Calculated properties

| crystal | space group | theory | linear dichroism of the N K edge [Mb] | depth of the N K edge's first peak under the conduction band by the Bethe-Salpeter equation [eV] |
|---|---|---|---|---|
| Ga2AlN3 | Cmc21 | BSE on r2SCAN | 1.82 | -1.4 |